{"formula": "AgBiSBr2", "sg": "Cmcm", "xc": "r2SCAN+rVV10", "4d orbital population per Ag atom (occupied states)": 9.9, "VBM-referenced center of mass of the occupied Ag 4d partial DOS [eV]": -3.10, "6s orbital population per Bi atom (occupied states)": 2.0, "VBM-referenced center of mass of the occupied Bi 6s partial DOS [eV]": -10.94, "6p orbital population per Bi atom (occupied states)": 2.1, "3p orbital population per S atom (occupied states)": 4.7}
{"formula": "Sc6BiAs2Te3", "sg": "C2/m", "xc": "DFT (r2SCAN)", "3d orbital population per Sc atom (occupied states)": 1.9, "centroid of the occupied Sc 3d PDOS (EF = 0) [eV]": -2.76, "6s orbital population per Bi atom (occupied states)": 1.7, "centroid of the occupied Bi 6s PDOS (EF = 0) [eV]": -11.46, "6p orbital population per Bi atom (occupied states)": 4.0, "centroid of the occupied Bi 6p PDOS (EF = 0) [eV]": -2.88}
{"formula": "MgCoFe4O8", "sg": "R3m", "xc": "r2SCAN+U", "3d orbital population per Co atom (occupied states)": 7.2, "VBM-referenced center of mass of the occupied Co 3d partial DOS [eV]": -2.79, "3d orbital population per Fe atom (occupied states)": 5.7, "VBM-referenced center of mass of the occupied Fe 3d partial DOS [eV]": -6.42, "2p orbital population per O atom (occupied states)": 5.2, "VBM-referenced center of mass of the occupied O 2p partial DOS [eV]": -3.72}
{"formula": "ordered Rb0.5K0.5HgAs", "sg": "P-3m1", "xc": "r2SCAN+rVV10", "4s orbital population per As atom (occupied states)": 1.8, "centroid of the occupied As 4s PDOS (EF = 0) [eV]": -10.56, "4p orbital population per As atom (occupied states)": 4.4, "centroid of the occupied As 4p PDOS (EF = 0) [eV]": -2.15}
{"formula": "Pd2AuGa", "sg": "P4/mmm", "xc": "DFT (r2SCAN)", "4p orbital population per Ga atom (occupied states)": 2.1, "centroid of the occupied Ga 4p PDOS (EF = 0) [eV]": -4.43}
{"formula": "ScCrRh4In2", "sg": "P4/mmm", "xc": "DFT (r2SCAN)", "3d orbital population per Sc atom (occupied states)": 1.8, "centroid of the occupied Sc 3d PDOS (EF = 0) [eV]": -2.64, "3d orbital population per Cr atom (occupied states)": 4.8, "centroid of the occupied Cr 3d PDOS (EF = 0) [eV]": -1.85, "4d orbital population per Rh atom (occupied states)": 8.4, "centroid of the occupied Rh 4d PDOS (EF = 0) [eV]": -2.53}
{"formula": "La5Pb3S", "sg": "P63/mcm", "xc": "DFT (r2SCAN)", "5d orbital population per La atom (occupied states)": 2.0, "centroid of the occupied La 5d PDOS (EF = 0) [eV]": -1.98, "4f orbital population per La atom (occupied states)": 0.1, "centroid of the occupied La 4f PDOS (EF = 0) [eV]": -1.49, "6s orbital population per Pb atom (occupied states)": 1.5, "centroid of the occupied Pb 6s PDOS (EF = 0) [eV]": -8.33}
{"formula": "HgIn2Se3", "sg": "C2/m", "xc": "r2SCAN+rVV10", "5d orbital population per Hg atom (occupied states)": 9.9, "VBM-referenced center of mass of the occupied Hg 5d partial DOS [eV]": -6.33, "5s orbital population per In atom (occupied states)": 1.1, "VBM-referenced center of mass of the occupied In 5s partial DOS [eV]": -5.60, "5p orbital population per In atom (occupied states)": 1.7, "4p orbital population per Se atom (occupied states)": 4.6}
{"formula": "CsMnGaF6", "sg": "Imma", "xc": "r2SCAN+U", "5p orbital population per Cs atom (occupied states)": 6.0, "VBM-referenced center of mass of the occupied Cs 5p partial DOS [eV]": -7.44, "3d orbital population per Mn atom (occupied states)": 5.1, "VBM-referenced center of mass of the occupied Mn 3d partial DOS [eV]": -1.72, "4s orbital population per Ga atom (occupied states)": 0.4, "VBM-referenced center of mass of the occupied Ga 4s partial DOS [eV]": -8.24}
{"formula": "CaPd4In6", "sg": "P-6m2", "xc": "DFT (r2SCAN)", "4d orbital population per Pd atom (occupied states)": 9.4, "centroid of the occupied Pd 4d PDOS (EF = 0) [eV]": -3.22, "5s orbital population per In atom (occupied states)": 1.1, "centroid of the occupied In 5s PDOS (EF = 0) [eV]": -5.64, "5p orbital population per In atom (occupied states)": 2.1, "centroid of the occupied In 5p PDOS (EF = 0) [eV]": -3.28}
{"formula": "Mn3B7O13Br", "sg": "F-43c", "xc": "r2SCAN+U", "4p orbital population per Br atom (occupied states)": 5.7, "VBM-referenced center of mass of the occupied Br 4p partial DOS [eV]": -2.32}
{"formula": "Ta4Fe7Ge6", "sg": "Im-3m", "xc": "DFT (r2SCAN)", "5d orbital population per Ta atom (occupied states)": 4.1, "centroid of the occupied Ta 5d PDOS (EF = 0) [eV]": -3.09, "3d orbital population per Fe atom (occupied states)": 6.9, "centroid of the occupied Fe 3d PDOS (EF = 0) [eV]": -2.45, "4s orbital population per Ge atom (occupied states)": 1.4, "centroid of the occupied Ge 4s PDOS (EF = 0) [eV]": -9.94}